Calculated properties

CuIn4AlSe8 (P-42m) / DD-r²SCANH with spin-orbit coupling / Eg^dir − Eg (DD-r2SCANH) 0.00 eV
KNaC2 (Pnma) / DD-r²SCANH / Eg^dir − Eg (DD-r2SCANH) 0.06 eV
pyrite-type MgSe2 (Pa-3) / DD-r²SCANH with spin-orbit coupling / Eg^dir − Eg (DD-r2SCANH) 0.11 eV
BaSi4O9 (P-6c2) / DD-r²SCANH with spin-orbit coupling / Eg^dir − Eg (DD-r2SCANH) 0.22 eV
ScF₃ (P6/mmm) / DD-r²SCANH / Eg^dir − Eg (DD-r2SCANH) 0.37 eV
InZn₂AgS₄ (I4̄) / DD-r²SCANH with spin-orbit coupling / Eg^dir − Eg (DD-r2SCANH) 0.00 eV
YLa₃O₆ (R3̄) / DD-r²SCANH with spin-orbit coupling / Eg^dir − Eg (DD-r2SCANH) 0.00 eV
Sr3Ga2O6 (R-3) / DD-r²SCANH with spin-orbit coupling / Eg^dir − Eg (DD-r2SCANH) 0.00 eV
Sc₂MgO₄ (Fd3̄m) / DD-r²SCANH / Eg^dir − Eg (DD-r2SCANH) 0.00 eV
Co2Sn3Te3 (R-3) / DD-r²SCANH with spin-orbit coupling / Eg^dir − Eg (DD-r2SCANH) 0.03 eV
V₇YO₁₉ (P6₃mc) / DD-r²SCANH with spin-orbit coupling / Eg^dir − Eg (DD-r2SCANH) 0.00 eV